With MACE-MPA-0+D3(BJ) (machine-learned potential), we obtain for Sn$_{3}$SiGe$_{2}$C$_{6}$ in Cm a unit cell volume (24 atoms) of 328.0 Å³ and a volume per atom of 13.67 Å³.

With r2SCAN+rVV10, we obtain for Al2WN4 in R-3 a unit cell volume (hexagonal axes) of 1632 Å³, a number of formula units Z of 18 and a volume per atom of 12.95 Å³.

Calculations on Nb$_{4}$AlB in P4/mcc with MACE-MPA-0 (machine-learned potential) yield a unit cell volume of 190.4 Å³ and a number of atoms in the cell of 12.

With DFT-PBE, we obtain for anatase TiO2 in I41/amd a unit cell volume (Z = 4) of 140.0 Å³.